With r2SCAN+U, we obtain for Ho2NiB4O10 (P21/c) an electron DOS effective mass of 18 m_0, an effective conduction band density of states (300 K) of 1.9e+21 cm^-3, an energy distance to the next-lowest conduction band with the same spin orientation of 0.00 eV, an exchange splitting between the conduction band minima of the two spin channels of 1.49 eV, an effective hole mass of 5.8 m_0 and a density of states effective mass of holes of 4.1 m_0.
With r2SCAN+rVV10, we obtain for C12H8CdI2N2 (C2/c) an electron DOS effective mass of 2.6 m_0, an effective conduction band density of states (300 K) of 1.1e+20 cm^-3, an E_CB2 − E_CB1 of 0.19 eV, an effective hole mass of 3.2 m_0, a density of states effective mass of holes of 7.0 m_0 and a NV (300 K) of 4.7e+20 cm^-3.
With r2SCAN+rVV10, we obtain for Rb2NaTlBr4 (P2/m) an electron DOS effective mass of 0.70 m_0, an effective conduction band density of states (300 K) of 1.5e+19 cm^-3, an E_CB2 − E_CB1 of 0.94 eV, an effective hole mass of 2.0 m_0, a density of states effective mass of holes of 2.4 m_0 and a NV (300 K) of 9.6e+19 cm^-3.
Calculations on Bi2ZnS4 (Fd-3m) with r2SCAN+rVV10 yield an electron DOS effective mass of 0.17 m_0, an effective conduction band density of states (300 K) of 1.7e+18 cm^-3, an E_CB2 − E_CB1 of 1.66 eV, an effective hole mass of 0.86 m_0, a density of states effective mass of holes of 3.8 m_0 and a NV (300 K) of 1.8e+20 cm^-3.
With r2SCAN+rVV10, we obtain for Fr2AgAs (Cmcm) an electron DOS effective mass of 0.30 m_0, an effective conduction band density of states (300 K) of 4.2e+18 cm^-3, an E_CB2 − E_CB1 of 0.13 eV, an effective hole mass of 1.2 m_0, a density of states effective mass of holes of 1.2 m_0 and a NV (300 K) of 3.3e+19 cm^-3.
With r2SCAN, we obtain for KCe2N3 (P6_3/mmc) an electron DOS effective mass of 28 m_0, an effective conduction band density of states (300 K) of 3.7e+21 cm^-3, an E_CB2 − E_CB1 of 0.00 eV, an effective hole mass of 1.3 m_0, a density of states effective mass of holes of 5.2 m_0 and a NV (300 K) of 3e+20 cm^-3.
With r2SCAN+U, we obtain for CeUCl6 (P-6) an electron DOS effective mass of 21 m_0, an effective conduction band density of states (300 K) of 2.4e+21 cm^-3, an energy distance to the next-lowest conduction band with the same spin orientation of 0.00 eV, an effective hole mass of 18 m_0, a density of states effective mass of holes of 14 m_0 and a NV (300 K) of 1.3e+21 cm^-3.
With r2SCAN, we obtain for Li4TiTe3O12 (P2) an electron DOS effective mass of 6.4 m_0, an effective conduction band density of states (300 K) of 4.1e+20 cm^-3, an E_CB2 − E_CB1 of 0.25 eV, an effective hole mass of 3.8 m_0, a density of states effective mass of holes of 5.2 m_0 and a NV (300 K) of 3e+20 cm^-3.
Calculations on K3USn2Te6 (C2/m) with r2SCAN+rVV10 yield an electron DOS effective mass of 4.2 m_0, an effective conduction band density of states (300 K) of 2.2e+20 cm^-3, an energy distance to the next-lowest conduction band with the same spin orientation of 0.01 eV, an effective hole mass of 1.0 m_0, a density of states effective mass of holes of 2.4 m_0 and a NV (300 K) of 9.2e+19 cm^-3.
Calculations on C4H4O2 (P-1) with r2SCAN+rVV10 yield an electron DOS effective mass of 8.4 m_0, an effective conduction band density of states (300 K) of 6.1e+20 cm^-3, an E_CB2 − E_CB1 of 0.41 eV, an effective hole mass of 3.9 m_0, a density of states effective mass of holes of 7.2 m_0 and a NV (300 K) of 4.8e+20 cm^-3.
With r2SCAN+U+rVV10, we obtain for KAgCrCl6 (C2) an electron DOS effective mass of 15 m_0, an effective conduction band density of states (300 K) of 1.4e+21 cm^-3, an energy distance to the next-lowest conduction band with the same spin orientation of 0.00 eV, an effective hole mass of 17 m_0, a density of states effective mass of holes of 9.4 m_0 and a NV (300 K) of 7.2e+20 cm^-3.
With r2SCAN+rVV10, we obtain for Cs2PbUS4 (P2/m) an electron DOS effective mass of 3.9 m_0, an effective conduction band density of states (300 K) of 1.9e+20 cm^-3, an energy distance to the next-lowest conduction band with the same spin orientation of 0.09 eV, an effective hole mass of 2.6 m_0, a density of states effective mass of holes of 5.3 m_0 and a NV (300 K) of 3e+20 cm^-3.